{"compound": "FePtNi₁₀", "space_group": "No. 12", "method": "SevenNet-0 (machine-learned potential)", "atomic volume [Å^3/atom]": 11}
{"compound": "WCo₅Pt₆", "space_group": "No. 65", "method": "DFT (r2SCAN)", "atomic volume [Å^3/atom]": 14}
{"compound": "InCo₃N", "space_group": "No. 221", "method": "DFT (r2SCAN)", "atomic volume [Å^3/atom]": 11}
{"compound": "CrTi₅N₆", "space_group": "No. 12", "method": "DFT (r2SCAN)", "atomic volume [Å^3/atom]": 9}
{"compound": "Ca₀.₇₅Y₀.₂₅Mo₆S₈", "space_group": "No. 148", "system": "random mixed crystal", "method": "DFT (r2SCAN)", "atomic volume [Å^3/atom]": 19}
{"compound": "Zr₆GaN", "space_group": "No. 148", "method": "MACE-MPA-0 (machine-learned potential)", "atomic volume [Å^3/atom]": 20}
{"compound": "Sr₇CaNi₂S₁₂", "space_group": "No. 155", "method": "DFT (r2SCAN)", "atomic volume [Å^3/atom]": 23}
{"compound": "In₂Al₆As₇P", "space_group": "No. 156", "method": "GFN1-xTB (tight binding)", "atomic volume [Å^3/atom]": 23}